| formula | space group | functional | log10 of the free holes per cm³ at 300 K |
|---|---|---|---|
| orthorhombic CdMgSSe | Pmn2_1 | py-sc-fermi, on r2SCAN's energies with HSE06's band edges | 12.7 |